Calculations on CuNi$_2$O$_4$ (P$\bar{1}$) with r2SCAN meta-GGA yield a volume of the conventional unit cell of 69.09 Å³ and a number of atoms in the cell of 7.
Calculations on Mg$_2$SbAsSe$_6$ (R3) with PBEsol+D3 yield a volume of the conventional unit cell (hexagonal axes) of 742.5 Å³ and a number of atoms in the cell of 30.
With DFT (PBEsol), we obtain for ordered Si$_{0.5}$Sn$_{0.5}$ (P$\bar{4}$m2) a volume of the conventional unit cell (8 atoms) of 213.8 Å³.
With r2SCAN meta-GGA, we obtain for RbH (P63/mmc) a volume of the conventional unit cell of 106.3 Å³, a number of formula units Z of 2 and a volume per atom of 26.58 Å³.